DFT results

IrAgNiCo (#25), using the CoNiAgCu cell parameters
functional: PBEsol+DMFT
Sommerfeld coefficient γ: 48.56 mJ/(mol K²)

Hf2ZrNi3PdAs4 (Pm)
functional: DFT-r2SCAN
distance to the convex hull: 28 meV/atom
energy of cohesion: 5.18 eV/atom
DOS(EF): 0.12 per eV per atom
band-structure Sommerfeld coefficient γ_band: 3.1 mJ/(mol K²)
mass density: 9.39 g cm⁻³
DFT+SOC formation energy: -0.822 eV/atom

Ce4AmO9 (Imm2)
functional: r²SCAN+U
DOS(EF): 0.59 per eV per atom
band-structure Sommerfeld coefficient γ_band: 19.5 mJ/(mol K²)
mass density: 7.63 g cm⁻³
Fermi-level density of states g(EF) in the presence of SOC: 0.68 per eV per atom

Ga2Sr3SbO9 (#164)
functional: DFT-r2SCAN
distance to the convex hull: 59 meV/atom
energy of cohesion: 4.98 eV/atom
DOS(EF): 0.22 per eV per atom
band-structure Sommerfeld coefficient γ_band: 7.8 mJ/(mol K²)
mass density: 6.09 g cm⁻³
DFT+SOC formation energy: -2.370 eV/atom

SnMgLa (#194)
functional: DFT-r2SCAN
distance to the convex hull: 39 meV/atom
energy of cohesion: 3.63 eV/atom
DOS(EF): 0.60 per eV per atom
band-structure Sommerfeld coefficient γ_band: 4.26 mJ/(mol K²)
mass density: 5.60 g cm⁻³
DFT+SOC formation energy: -0.669 eV/atom

Tl3Pd4 (#148)
functional: PBEsol+DMFT
Sommerfeld coefficient γ: 5.096 mJ/(mol K²)

Sc2GeS5 (Imm2)
functional: a learned potential, harmonic, at constant volume, on a structure that the potential relaxed and DFT didn't
harmonic heat capacity at 298 K by a learned potential: 176.0 J/(mol K)

W3MoFe8 (P3m1)
functional: DFT-r2SCAN
distance to the convex hull: 136 meV/atom
energy of cohesion: 5.44 eV/atom
DOS(EF): 0.67 per eV per atom
band-structure Sommerfeld coefficient γ_band: 19.1 mJ/(mol K²)
mass density: 11.71 g cm⁻³
DFT+SOC formation energy: 0.140 eV/atom